Computed values

monolayer h-BN supported on CuZn(110) by r2SCAN+rVV10 with HSE06 band edges → Schottky barrier Φ_n 3.199 eV, Schottky barrier Φ_p 2.422 eV
Ti2CuGa (space group P4/mmm) by r2SCAN → density of states at the Fermi energy 0.62 per eV per atom
melt-quenched amorphous Ge0.22Te0.55Se0.23 by r2SCAN+rVV10 (remark: a learned potential made the glass; this method failed its lab check; its conductivities tend to be low) → vibrational thermal conductivity at 600 K in the Allen–Feldman model 0.125 W m-1 K-1
CaPtIn2 (space group Cmcm) by r2SCAN → ratio of absorption cross-section to particle volume for a small sphere suspended in water at wavelengths of 400 to 700 nm 17 μm²/μm³, ratio of absorption cross-section to particle volume for a small sphere suspended in water at wavelengths of 700 to 1350 nm 6.2 μm²/μm³
3R-AgRhO2, rhodium on the silver site, in the growth that favours it most by r2SCAN with HSE06 band edges (remark: further charges may be stable) → formation energy at the VBM for charge state 0 1.54 eV, formation energy at the VBM for charge state -1 2.96 eV
Y3HfN4 (space group Cmmm) by r2SCAN, harmonic → highest r2SCAN phonon frequency 600 cm⁻¹, lowest cell-doubling phonon frequency (r2SCAN, negative if imaginary) 83 cm⁻¹, upper bound of the lowest-frequency phonon gap divided by its lower bound (r²SCAN calculation, 1 without a gap) 1.075
ScHf2Ru4Al (space group R-3m) by r2SCAN → reflection dip wavelength λ_dip 640 nm, reflectance at the dip 40 %
TaZnAl (space group Imma) by r2SCAN → elastic constant C44 115 GPa, elastic constant C55 126 GPa, elastic constant C66 134 GPa